Q: What does DFT (r2SCAN) give for Ni₂Pd₃ [C2/c]?
A: The number of 3d electrons per nickel atom in filled states is 8.7, the occupied Ni 3d band center relative to the Fermi level is -2.06 eV, the number of 4d electrons per palladium atom in filled states is 9.3 and the occupied Pd 4d band center relative to the Fermi level is -3.01 eV.

Q: What does DFT (r2SCAN) give for SnTaV₃O₁₂ [R3c]?
A: The highest longitudinal-optic (LO) polar mode frequency is 1054 1/cm.

Task: estimate the r2SCAN+U result for Ba₃FeTa₂O₉ [C2/m].
Answer: distance to the convex hull 0.0 meV per atom, crystal density 7.77 g/cm3 and formation energy per atom including spin-orbit coupling -3.180 eV/atom

Task: estimate the hybrid DFT (HSE06) result for the point defect Caᵢ in amorphous silicon-nitrogen (42.9 at.% Si and 57.1 at.% N) (remark: this method missed its lab check in oxides; a learned potential made the glass; only 2 of 6 sites gave a value).
Answer: SD of vertical charge transition level from E_VBM across defect sites (q: 0 → +1) 0.12 eV

Task: estimate the r2SCAN+rVV10 with HSE06 band edges result for the point defect Mg_Cu in sulvanite-type Cu₃VTe₄ (under the most favorable growth conditions for the defect) (remark: further charges may be stable).
Answer: charge-state +1 formation energy (E_F at the VB maximum) 0.77 eV and charge-state 0 formation energy (E_F at the VB maximum) 1.20 eV

Task: estimate the HSE06+SOC result for holes in WSiO5 [C2/c].
Answer: Seebeck coefficient at 300 K and a carrier concentration of 1e+18 cm⁻³ 713 μV/K, Seebeck coefficient at 300 K and a carrier concentration of 1e+19 cm⁻³ 515 μV/K, Seebeck coefficient at 300 K and a carrier concentration of 1e+20 cm⁻³ 318 μV/K and Seebeck coefficient at 300 K and a carrier concentration of 1e+21 cm⁻³ 135 μV/K

Task: estimate the DFT (r2SCAN) result for Ga2S3 [Cm] (-0.8% uniaxial strain along [001]) (remark: doubtful).
Answer: hole effective mass (harmonic mean over directions) 1.114 m₀

Q: What does DFT (r2SCAN) give for Ba₂Hf₇O₁₆ [R-3]?
A: The low-frequency dielectric constant is 20.